DFT results

| Crystal | Functional | Vibrational entropy (50 K) [J/(mol K)] | Vibrational entropy (100 K) [J/(mol K)] | Vibrational entropy (200 K) [J/(mol K)] | Vibrational entropy (298 K) [J/(mol K)] | Vibrational entropy (600 K) [J/(mol K)] | Vibrational entropy (1000 K) [J/(mol K)] |
|---|---|---|---|---|---|---|---|
| double perovskite barium indium niobate (Ba2InNbO6) | r2SCAN | 21 | 73 | 171 | 248 | 404 | 527 |